Simulation summary

Ta6NbRh [Amm2, #38]; r²SCAN; unscreened Drude ħω_p: 6.33 eV; lowest bulk plasmon energy: 22.36 eV; Q_LSP (−ε′/ε″) at 633 nm: 0.28; opaque-surface solar absorptance α_sol: 34 %; T_vis of a 10 nm film: 18 %; spectral width of the hyperbolic regime: 0.00 eV
MnFeB2 [Pmc2_1, #26], double counting: fixed, bands: r2scan, kelvin: 600; r2SCAN+DMFT at 600 K with a fixed double counting; relative DMFT spectral weight of the magnetic ions at the poorer gap edge (taken as 0 for no gap or a gap set by a wide band): 0.00 %
TlYSn2Br8 [P2/m, #10]; r2SCAN+rVV10; mean Bader charge on thallium atoms: 0.69 e; mean Bader charge on yttrium atoms: 2.09 e; mean Bader charge on tin atoms: 1.23 e; mean Bader charge on bromine atoms: -0.66 e
amorphous Sn60Ga31W9 oxide; r2SCAN+rVV10 (remark: a learned potential made the glass); density: 6.37 g/cm^3